Calculated properties

| compound | symmetry | functional | result |
|---|---|---|---|
| F5LiPd | C2/c | r2SCAN + spin-orbit coupling | valence spin splitting 0.00 meV; valence spin splitting coefficient α 0.00 eV Å; conduction spin splitting 0.00 meV; conduction spin splitting coefficient α 0.00 eV Å |
| Cl9K3Mg2Sr | P-3m1 | r2SCAN + spin-orbit coupling | valence spin splitting 0.00 meV; valence spin splitting coefficient α 0.00 eV Å; conduction spin splitting 0.00 meV; conduction spin splitting coefficient α 0.00 eV Å |
| C12H8ClFN4O7 | P-1 | r2SCAN + spin-orbit coupling | valence spin splitting 0.00 meV; valence spin splitting coefficient α 0.00 eV Å; conduction spin splitting 0.00 meV; conduction spin splitting coefficient α 0.00 eV Å |
| NaBaYCl6 | P-31c | r2SCAN + spin-orbit coupling | valence spin splitting 0.00 meV; valence spin splitting coefficient α 0.00 eV Å; conduction spin splitting 0.00 meV; conduction spin splitting coefficient α 0.00 eV Å |
| PbBPO5 | P3121 | r2SCAN + spin-orbit coupling | valence spin splitting 8 meV; conduction spin splitting 18 meV; conduction spin splitting coefficient α 0.23 eV Å |
| Ca4O20Si4Ti3Zr | P-1 | r2SCAN + spin-orbit coupling | valence spin splitting 0.00 meV; valence spin splitting coefficient α 0.00 eV Å; conduction spin splitting 0.00 meV; conduction spin splitting coefficient α 0.00 eV Å |
| Cr2H6In3O14Rb | R-3m | r2SCAN + spin-orbit coupling | valence spin splitting 0.00 meV; valence spin splitting coefficient α 0.00 eV Å; conduction spin splitting 0.00 meV; conduction spin splitting coefficient α 0.00 eV Å |
| Ag2CeSe4Tl2 | C2/m | r2SCAN + spin-orbit coupling | valence spin splitting 0.00 meV; valence spin splitting coefficient α 0.00 eV Å; conduction spin splitting 0.00 meV; conduction spin splitting coefficient α 0.00 eV Å |